DFT results

With LDA, we obtain for C7Si (No. 160) a unit cell volume (hexagonal axes, 24 atoms) of 158.7 Å³ and a volume per atom of 6.613 Å³.
Calculations on Pd5CdP (No. 123) with optB88-vdW yield a unit cell volume of 111.3 Å³ and a number of formula units Z of 1.
Calculations on olivine-type Mg2GeS4 with r2SCAN yield a unit-cell volume (Z = 4) of 576.8 Å³.
Calculations on B1 ScN with PBE+D3 yield a unit cell volume of 89.36 Å³, a number of atoms in the cell of 8 and a volume per atom of 11.17 Å³.
With GFN1-xTB (tight binding), we obtain for ordered AlP0.2As0.8 (No. 82) a conventional cell volume (20 atoms) of 431.4 Å³.
With PBEsol, we obtain for Nd2MnO4 (No. 139) a cell volume (14 atoms) of 182.5 Å³.
Calculations on hcp Tc with PET-OMAD-S (machine-learned potential) yield a volume of the conventional unit cell of 27.99 Å³ and a number of atoms in the cell of 2.
Calculations on TaIr (No. 123) with SCAN yield a unit cell volume (2 atoms) of 30.74 Å³ and a volume per atom of 15.37 Å³.